r2SCAN predicts that BaNi<sub>8</sub>As<sub>4</sub> in I4/m, no. 87 has a density of states at the Fermi level of 0.63 per eV per atom.
r2SCAN gives Sc<sub>2</sub>GeO<sub>2</sub> in I4/mmm, no. 139 a V/N of 15.8 Å^3/atom.